SrV4S8 (R3m) / r²SCAN / volume of the unit cell (hexagonal axes, Z = 3) 779.6 Å³ / volume per atom 19.99 Å³
Co5Pt6 (Immm) / PET-OMat-S (machine-learned potential) / unit cell volume 312.4 Å³ / number of atoms in the cell 22 / volume per atom 14.20 Å³
Ag5Co2F12 (C2/m) / r2SCAN+U / cell volume 540.4 Å³ / number of atoms in the cell 38
Ti4C2SbAs (P-6m2) / GGA-PBEsol / unit cell volume 109.7 Å³ / number of atoms in the cell 8 / volume per atom 13.71 Å³
PaNpPu2S4 (P2/m) / r²SCAN / volume of the conventional unit cell 175.7 Å³ / number of atoms in the cell 8 / volume per atom 21.96 Å³
Pd6Au4MgAl (Amm2) / GGA-PBEsol / cell volume (Z = 2) 368.5 Å³ / volume per atom 15.35 Å³
InCu3O2 (Pmma) / GGA-PBE / unit cell volume 194.2 Å³ / number of formula units Z 2
Li2MgCdAs2 (P-4m2) / r²SCAN / conventional cell volume 120.7 Å³ / number of atoms in the cell 6 / volume per atom 20.11 Å³
ZnLaYAl (F-43m) / rev-vdW-DF2 / unit cell volume (16 atoms) 405.4 Å³
BiSc3O6 (R-3) / r²SCAN / conventional cell volume (hexagonal axes, Z = 6) 793.2 Å³
Sc3HgGa2 (P4/mmm) / HSEsol / cell volume (6 atoms) 114.6 Å³ / volume per atom 19.10 Å³
Sc2TiAl (Cmcm) / r²SCAN / volume of the conventional unit cell (Z = 36) 2884 Å³
TbFCl2 (C2/c) / GGA-PBEsol / unit cell volume 326.1 Å³ / number of formula units Z 4 / volume per atom 20.38 Å³
YZn2Ga2 (I4/mmm) / PET-OMat-S (machine-learned potential) / conventional cell volume 185.5 Å³ / number of formula units Z 2
TiPdGe (P-6m2) / LDA / volume of the conventional unit cell 43.94 Å³ / number of atoms in the cell 3
Y4Te3I (Cmmm) / r2SCAN+rVV10 / volume of the unit cell 475.7 Å³ / number of atoms in the cell 16
Ca2Ir4Ga3Ge (P-4m2) / r²SCAN / cell volume 182.2 Å³ / number of formula units Z 1 / volume per atom 18.22 Å³
WPtNi2Al4 (R3m) / r²SCAN / unit cell volume (hexagonal axes) 319.1 Å³ / number of formula units Z 3
NiRu2 (P-3m1) / r2SCAN+rVV10 / conventional cell volume (Z = 1) 37.86 Å³ / volume per atom 12.62 Å³
Rb2MgH2F2 (I4/mmm) / r²SCAN / unit cell volume (14 atoms) 228.5 Å³
Ca3Ag7Zn2 (R-3m) / r2SCAN+D3(BJ) / unit-cell volume (hexagonal axes) 724.6 Å³ / number of atoms in the cell 36 / volume per atom 20.13 Å³
K2ScSbTe4 (P2/m) / GGA-PBEsol / conventional cell volume 265.2 Å³ / number of formula units Z 1
MnFe4Co6Ge (Imm2) / GGA-PBEsol / cell volume 267.7 Å³ / number of formula units Z 2
YCo4Sn6 (I-42m) / MACE-MPA-0 (machine-learned potential) / unit cell volume (Z = 2) 419.1 Å³ / volume per atom 19.05 Å³
HfTi2N (Cmmm) / GGA-PBEsol / volume of the unit cell 115.7 Å³ / number of formula units Z 2
C8H18N2O4 (C2/m) / HSE06+D3(BJ) / cell volume 526.2 Å³ / number of formula units Z 2
altaite (lead monotelluride) / LDA / volume of the unit cell (Z = 4) 261.6 Å³ / volume per atom 32.71 Å³
CaMgN (C2/m) / r²SCAN / unit-cell volume (24 atoms) 484.3 Å³
Cr3Si-type Mo3Al / r²SCAN / unit cell volume (8 atoms) 121.0 Å³
Ba4GdSbO8 (Cmmm) / r²SCAN / cell volume (Z = 2) 485.0 Å³ / volume per atom 17.32 Å³
CuAu3Ag2In4Sn2 (Amm2) / r²SCAN / unit-cell volume 537.5 Å³ / number of formula units Z 2
Sr3Co3O8 (P-3) / r2SCAN+U / volume of the conventional unit cell (14 atoms) 189.4 Å³ / volume per atom 13.53 Å³